Simulation summary

compound & symmetry & theory & remark & result \\
\hline
BaMnCoP₂ & I4̄m2, #119 & HSE06 hybrid DFT & doubtful: the cells may be in different spin or electronic states, so their differences needn't come from the stated change & unit-cell volume (10 atoms) 175.8 Å³; volume per atom 17.58 Å³ \\
KNaPdTe₂ & Cmc2₁, #36 & r2SCAN meta-GGA & - & unit-cell volume 608.6 Å³; number of atoms in the cell 20 \\
ordered Mg₀.₄Zn₀.₆O & Cm, #8 & DFT (PBEsol) & - & unit-cell volume (20 atoms) 237.1 Å³ \\
YBiSb₄O₈BrCl & I4mm, #107 & TPSS & - & unit-cell volume (Z = 2) 520.4 Å³; volume per atom 16.26 Å³ \\
Li2CuBi & Cmcm & HSE06 hybrid DFT & - & unit-cell volume 320.6 Å³; number of formula units Z 4 \\
CSi₃O₈ & P3m1, #156 & MACE-MPA-0+D3(BJ) (machine-learned potential) & - & unit-cell volume (Z = 1) 182.7 Å³ \\
Hf₅Nb₃ & Pmmn, #59 & r2SCAN meta-GGA & - & unit-cell volume (16 atoms) 331.8 Å³ \\
MnFe2Si & Fm-3m & DFT-LDA & - & unit-cell volume 163.5 Å³; number of atoms in the cell 16 \\